DFT results

When PdBaO3 (P6_3mc) is calculated with DFT (LDA) (remark: doubtful), the hole effective mass (harmonic mean over directions) is 3.204 m₀.

We ran hybrid DFT (HSE06) on CdBa2O3 (I4/mmm) (on the lattice of Sr2CdO3) (remark: doubtful) and found that its hole effective mass (harmonic mean over directions) is 0.847 m₀.

We ran DFT (PBEsol) on K2CsHSe2O8 (Cm) (remark: doubtful) and found that its hole effective mass (harmonic mean over directions) is 4.074 m₀.

We ran r2SCAN+rVV10+SOC on Pb2AgYS4 (P2/m) (remark: doubtful) and found that its hole effective mass (harmonic mean over directions) is 0.323 m₀.

When CaMg5N2Bi2 (I4/mmm) is calculated with DFT (PBEsol), the hole effective mass (harmonic mean over directions) is 0.072 m₀, the G_VRH is 57.18 GPa, the modulus of elasticity (Hill average) is 136.6 GPa, the highest Gamma-point phonon wavenumber of the calculated cell is 446.6 cm^-1, the Hill-averaged Poisson ratio is 0.194 and the isotropic aggregate VP is 5.164 km/s.

When Pt3HfS8 (P-3m1) is calculated with DFT (LDA) (remark: doubtful: the gap is so narrow that the bands may be inverted), the hole effective mass (harmonic mean over directions) is 1.215 m₀.

We ran DFT (r2SCAN) on perovskite TaKO3 (+1% biaxial strain in the (110) plane) (remark: doubtful) and found that its hole effective mass (harmonic mean over directions) is 1.488 m₀.

We ran r2SCAN+D3(BJ) on Mg2V2O7 (P-1) (-3% biaxial strain in the (001) plane) (remark: doubtful) and found that its hole effective mass (harmonic mean over directions) is 3.933 m₀.